First-principles data

formula; space group; theory; result
tetragonal BaCu₃Si; P4/nmm; HSE06; "unit cell volume 195.6 Å³; number of formula units Z 2; volume per atom 19.56 Å³"
rock-salt KCl; Fm-3m; r2SCAN; "volume of the unit cell (8 atoms) 248.3 Å³; volume per atom 31.04 Å³"
orthorhombic TmNiGe₂; Immm; PBE; unit cell volume (32 atoms) 558.4 Å³
cristobalite-type BAsO4; I-4; PBEsol; conventional cell volume (12 atoms) 139.3 Å³
rhombohedral BiBO₃ (bismuth orthoborate); R3m; r2SCAN+rVV10; "unit cell volume (hexagonal axes, Z = 3) 179.2 Å³; volume per atom 11.95 Å³"
tetragonal Ti₃In; P4/mmm; SG4; "unit cell volume 70.67 Å³; number of atoms in the cell 4; volume per atom 17.67 Å³"
Sr39LaCu15HgO64; Cm; r2SCAN+U; conventional cell volume (240 atoms) 3420 Å³
rhombohedral bismuth triselenide; R-3m; PET-OMat-S+D3(BJ) (machine-learned potential); unit-cell volume (hexagonal axes, Z = 3) 425.2 Å³